r2SCAN gives Sc3MnGa3 (C2/m) an energy of formation of -0.58 eV/atom. r2SCAN gives CaCu4In8 (#139) an energy of formation of -0.09 eV/atom. r2SCAN gives YZnGa2 (#63) an energy of formation of -0.52 eV/atom. r2SCAN predicts that K2Mg2Ge2O7 (#162) has an energy of formation of -2.28 eV/atom. r2SCAN gives Mg4RuPtSi2 (#187) an energy of formation of -0.54 eV/atom. r²SCAN+rVV10 predicts that Rb2CaZrSe4 (P2/m) has an energy of formation of -1.76 eV/atom. rev-vdW-DF2 predicts that Mg5Rh6Sn (#65) (remark: doubtful: it includes the strain energy of another functional's geometry) has an energy of formation of -0.40 eV/atom. r2SCAN gives Zr3SnO8 (#121) an energy of formation of -3.22 eV/atom.